Computed values

La3SbN2 in No. 59
functional: r²SCAN
volume: 24.6 Å³ per atom

CuGa2Al6 in No. 71
functional: r²SCAN
volume: 17.6 Å³ per atom